Computed values

| Crystal | Symmetry | Method | Result |
|---|---|---|---|
| Nb6PbCs2Cl18 | R-3 | r²SCAN+rVV10 | shear modulus G 14 GPa; Young's modulus 36 GPa |
| SnCsSeS2 | P-1 | r²SCAN+rVV10 | shear modulus G 10 GPa; Young's modulus 25 GPa |
| MnBa2O3 | C2/c | DFT-r2SCAN | shear modulus G 40 GPa; Young's modulus 103 GPa |
| CuV2O6 (copper metavanadate) | P-1 | r²SCAN+U | shear modulus G 28 GPa; Young's modulus 69 GPa |
| Ti3NbAl2 | P-3m1 | DFT-r2SCAN | shear modulus G 68.4 GPa; Young's modulus 175 GPa; transverse contraction ratio 0.28; density 4.85 g/cm3; incompressibility K 129 GPa; elastic anisotropy index Aᵁ 0.06 |
| PdNb2Se6 | C2/m | r²SCAN+rVV10 | shear modulus G 22.0 GPa; Young's modulus 56.0 GPa; transverse contraction ratio 0.28; density 6.36 g/cm3; incompressibility K 33.6 GPa; elastic anisotropy index Aᵁ 3.6 |
| AgSn2TeSe3 | R-3m | r²SCAN+rVV10 | shear modulus G 8.2 GPa; Young's modulus 23.4 GPa; transverse contraction ratio 0.42; density 6.11 g/cm3; incompressibility K 49.8 GPa |
| Ti3InN2 | P63/mmc | DFT-r2SCAN | shear modulus G 119 GPa; Young's modulus 292 GPa; transverse contraction ratio 0.23; density 6.25 g/cm3; incompressibility K 179 GPa; elastic anisotropy index Aᵁ 0.06 |